{"formula": "TlMnCr2O8", "sg": "C2/m", "xc": "r²SCAN+U", "E_hull [meV per atom]": 23, "calculated density [g/cc]": 4.34, "spin-orbit-corrected formation energy per atom [eV per atom]": -1.665}